First-principles data

We ran a fit to the RPA's screening (on r2SCAN's bands) on NH4In4I5 (Cmm2) and found that its inverse range of the screening is 1.12 Å⁻¹.
We ran a fit to the RPA's screening (on r2SCAN's bands) on Tl3LaS3 (R-3) and found that its inverse range of the screening is 1.17 Å⁻¹.
When CaMg2Se3 (P-3m1) is calculated with a fit to the RPA's screening (on r2SCAN's bands), the inverse range of the screening is 1.23 Å⁻¹.
We ran a fit to the RPA's screening (on r2SCAN's bands) on indium(III) chloride (InCl3) (C2/m) and found that its inverse range of the screening is 1.25 Å⁻¹.
When Al8BiAs7 (F-43m) is calculated with a fit to the RPA's screening (on r2SCAN's bands), the inverse range of the screening is 1.17 Å⁻¹.
When strontium peroxide (SrO2) (P1) is calculated with a fit to the RPA's screening (on r2SCAN's bands), the inverse range of the screening is 1.40 Å⁻¹.
We ran a fit to the RPA's screening (on r2SCAN's bands) on Li2CaSn2Te4 (R-3m) and found that its inverse range of the screening is 1.13 Å⁻¹.
We ran a fit to the RPA's screening (on r2SCAN's bands) on InAl2P3 (Cc) and found that its inverse range of the screening is 1.20 Å⁻¹.